Calculated properties

DFT-r2SCAN gives the neutral V_Ba defect in cubic Ba3Rh4Ge4 (I-43m) (Ba-rich growth conditions) a defect formation enthalpy ΔHf of 2.17 eV.
r²SCAN+rVV10 with HSE06 band edges predicts that barium oxide (100) on Hg3S2Cl2(100) has a valence band discontinuity ΔEv (positive if higher in BaO) of 0.74 eV and a conduction band discontinuity ΔEc (positive if higher in BaO) of 0.89 eV.
r²SCAN+U gives monoclinic KCe2Cl6 (C2/c) a number of electrons in occupied 3p states per K atom of 5.8, a centroid of the occupied K 3p PDOS (E_VBM = 0) of -15.91 eV, a number of electrons in occupied 5d states per Ce atom of 1.2, a centroid of the occupied Ce 5d PDOS (E_VBM = 0) of -5.80 eV, a number of electrons in occupied 4f states per Ce atom of 1.4 and a centroid of the occupied Ce 4f PDOS (E_VBM = 0) of -0.83 eV.
r²SCAN+rVV10 with HSE06 band edges predicts that calcium metaantimonate (11-20) on CuBS2(103) has a valence band discontinuity ΔEv (positive if higher in CaSb2O6) of -3.39 eV and a conduction band discontinuity ΔEc (positive if higher in CaSb2O6) of -1.33 eV.